Simulation summary

Compound, Space group, Method, Result
Ta2VS6, Cm, r²SCAN+rVV10, stiffness coefficient c44 11.7 GPa; stiffness coefficient c55 11.8 GPa; stiffness coefficient c66 65.9 GPa; stiffness coefficient c15 -2.7 GPa; stiffness coefficient c25 2.7 GPa; stiffness coefficient c35 0.1 GPa
Ga5Sn, Cmmm, r²SCAN, stiffness coefficient c44 20.9 GPa; stiffness coefficient c55 2.6 GPa; stiffness coefficient c66 -0.4 GPa
C12H6N4O2Zn, Pc, r²SCAN+rVV10, stiffness coefficient c11 29.6 GPa; stiffness coefficient c12 24.3 GPa; stiffness coefficient c13 17.3 GPa; stiffness coefficient c22 69.6 GPa; stiffness coefficient c23 26.8 GPa; stiffness coefficient c33 32.7 GPa
Rb2PtSeS, Imm2, r²SCAN+rVV10, stiffness coefficient c44 16.2 GPa; stiffness coefficient c55 29.0 GPa; stiffness coefficient c66 8.7 GPa
Rh5Sn, Cmmm, r²SCAN, stiffness coefficient c11 345 GPa; stiffness coefficient c12 194 GPa; stiffness coefficient c13 189 GPa; stiffness coefficient c22 329 GPa; stiffness coefficient c23 190 GPa; stiffness coefficient c33 343 GPa
NbCoB3, Cmcm, r²SCAN, stiffness coefficient c11 521 GPa; stiffness coefficient c12 166 GPa; stiffness coefficient c13 167 GPa; stiffness coefficient c22 650 GPa; stiffness coefficient c23 137 GPa; stiffness coefficient c33 609 GPa
Rb2TlInCl6, P2_1/c, r²SCAN+rVV10, stiffness coefficient c44 7.0 GPa; stiffness coefficient c55 5.1 GPa; stiffness coefficient c66 10.4 GPa; stiffness coefficient c15 -0.1 GPa; stiffness coefficient c25 0.7 GPa; stiffness coefficient c35 -5.5 GPa
Sc3Ni3Zn, Cmcm, r²SCAN, stiffness coefficient c11 168 GPa; stiffness coefficient c12 86.1 GPa; stiffness coefficient c13 94.7 GPa; stiffness coefficient c22 153 GPa; stiffness coefficient c23 93.3 GPa; stiffness coefficient c33 139 GPa
MgGa2TeS6, C2/c, r²SCAN, stiffness coefficient c11 94.4 GPa; stiffness coefficient c12 30.3 GPa; stiffness coefficient c13 32.3 GPa; stiffness coefficient c22 75.9 GPa; stiffness coefficient c23 32.5 GPa; stiffness coefficient c33 106 GPa
Ta3Te4Se2, C2/m, r²SCAN+rVV10, stiffness coefficient c11 41.5 GPa; stiffness coefficient c12 24.1 GPa; stiffness coefficient c13 22.3 GPa; stiffness coefficient c22 98.5 GPa; stiffness coefficient c23 23.4 GPa; stiffness coefficient c33 114 GPa
Hf2SeS2, Immm, r²SCAN, stiffness coefficient c44 37.7 GPa; stiffness coefficient c55 77.1 GPa; stiffness coefficient c66 40.5 GPa
TiCoGa5, P4/mmm, r²SCAN, stiffness coefficient c11 226 GPa; stiffness coefficient c12 45.5 GPa; stiffness coefficient c13 86.5 GPa; stiffness coefficient c33 213 GPa; stiffness coefficient c44 55.9 GPa; stiffness coefficient c66 46.7 GPa
Rb2HgSnTe4, I-42m, r²SCAN+rVV10, stiffness coefficient c11 33.6 GPa; stiffness coefficient c12 12.8 GPa; stiffness coefficient c13 10.3 GPa; stiffness coefficient c33 48.4 GPa; stiffness coefficient c44 10.7 GPa; stiffness coefficient c66 11.1 GPa
Hf2ZnSi, P21/m, r²SCAN, stiffness coefficient c11 291 GPa; stiffness coefficient c12 73.1 GPa; stiffness coefficient c13 85.1 GPa; stiffness coefficient c22 249 GPa; stiffness coefficient c23 111 GPa; stiffness coefficient c33 215 GPa
C24H38Si2, P-1, r²SCAN+rVV10, stiffness coefficient c44 6.5 GPa; stiffness coefficient c55 7.6 GPa; stiffness coefficient c66 6.1 GPa; stiffness coefficient c14 -0.5 GPa; stiffness coefficient c15 0.8 GPa; stiffness coefficient c16 -0.2 GPa
Zn2FeCr3O8, R-3m, r²SCAN+U, stiffness coefficient c11 307 GPa; stiffness coefficient c12 142 GPa; stiffness coefficient c13 134 GPa; stiffness coefficient c33 320 GPa; stiffness coefficient c44 69.8 GPa; stiffness coefficient c14 16.0 GPa
Zr2Ta4Al3C3, C2/c, r²SCAN, stiffness coefficient c11 346 GPa; stiffness coefficient c12 102 GPa; stiffness coefficient c13 101 GPa; stiffness coefficient c22 347 GPa; stiffness coefficient c23 97.4 GPa; stiffness coefficient c33 322 GPa
La4MgTi3O12, P-1, r²SCAN+U, stiffness coefficient c24 15.5 GPa; stiffness coefficient c25 4.8 GPa; stiffness coefficient c26 -7.6 GPa; stiffness coefficient c34 -0.5 GPa; stiffness coefficient c35 -7.1 GPa; stiffness coefficient c36 3.2 GPa
SrLaPt2P2, P-3m1, r²SCAN, stiffness coefficient c11 205 GPa; stiffness coefficient c12 108 GPa; stiffness coefficient c13 51.0 GPa; stiffness coefficient c33 142 GPa; stiffness coefficient c44 40.4 GPa; stiffness coefficient c14 -4.8 GPa
Fe(CO3)(O2), P1, r²SCAN+U+rVV10, stiffness coefficient c45 3.7 GPa; stiffness coefficient c46 23.6 GPa; stiffness coefficient c56 3.7 GPa
Ba3Pd2Bi7, Cmmm, r²SCAN+rVV10, stiffness coefficient c11 77.8 GPa; stiffness coefficient c12 41.3 GPa; stiffness coefficient c13 38.8 GPa; stiffness coefficient c22 67.2 GPa; stiffness coefficient c23 36.4 GPa; stiffness coefficient c33 71.9 GPa
C3H4BrCdN3S, P21/c, r²SCAN+rVV10, stiffness coefficient c11 26.2 GPa; stiffness coefficient c12 13.2 GPa; stiffness coefficient c13 13.2 GPa; stiffness coefficient c22 28.8 GPa; stiffness coefficient c23 12.7 GPa; stiffness coefficient c33 16.3 GPa
BaAg2SnF8, P2/m, r²SCAN, stiffness coefficient c44 9.5 GPa; stiffness coefficient c55 11.4 GPa; stiffness coefficient c66 10.7 GPa; stiffness coefficient c15 -9.6 GPa; stiffness coefficient c25 -5.9 GPa; stiffness coefficient c35 -12.6 GPa
ScMg2Sn2, Cmcm, r²SCAN, stiffness coefficient c44 39.2 GPa; stiffness coefficient c55 52.7 GPa; stiffness coefficient c66 41.2 GPa